DFT results

AgBi4Te2 (P3m1) by r2SCAN+rVV10 -> volume 32.5 Å³ per atom
Cs2MgCd2Te4 (C2/m) by r2SCAN+rVV10 -> nearest neighbours (Cd–Te) 2.77 Å, nearest neighbours (Mg–Te) 2.98 Å, nearest neighbours (Cs–Te) 3.85 Å
AgAl3As2Se2 (P-4m2), selenium vacancy defect by r2SCAN with HSE06 band edges -> emission width at 300 K (hole capture at charge -1) 0.26 eV
LaS2 (Pnma), nitrogen substitutional on sulfur, direct coordinates 0.1 0.25 0.66, Wyckoff symbol 4c by r2SCAN with HSE06 band edges -> transition level above valence band (+1/0) 0.13 eV, transition level below conduction band (+1/0) 1.17 eV, transition level above valence band (0/-1) 1.04 eV, transition level below conduction band (0/-1) 0.26 eV
Sr5Al2As6 (Pbam), (110) face, terminated by a half layer of Sr over Al, from the bulk band edges by r2SCAN+rVV10 -> surface electron affinity 2.78 eV
calcite-type ScBO3, native oxygen interstitial, in the growth regime where the defect forms most readily by r2SCAN with HSE06 band edges -> formation energy with Fermi level in mid gap 2.41 eV
LiBaAs (P-6m2), absolute temperature 600 K by r2SCAN+rVV10 -> cubic forces at classical thermal displacements percent of harmonic 26, four phonon percent of heat carrying phonons scattering 23, tunnelling percent of conductivity 3
Sc2HfSe4 (Cmmm) by r²SCAN -> resistivity times mean free path along worst axis 21.5 ×10⁻¹⁶ Ω m²